DFT results

Compound & Symmetry & Functional & Largest altermagnetic splitting [eV] & Mean altermagnetic splitting [eV] & Lead of the best altermagnetic order over the best other [meV per magnetic atom] \\
\hline
Ni2MnF6 & P42/mnm & r2SCAN+U & 0.15 & 0.056 & 4.8 \\
InV$_{3}$O$_{8}$ & C2 & r2SCAN+U & 0.17 & 0.041 & 0.0 \\
FeInO$_{3}$ & R32 & DFT (r2SCAN) & 0.33 & 0.062 & 1.1 \\
NiSnO$_{3}$ & R3c & r2SCAN+U & 0.19 & 0.032 & 5.3 \\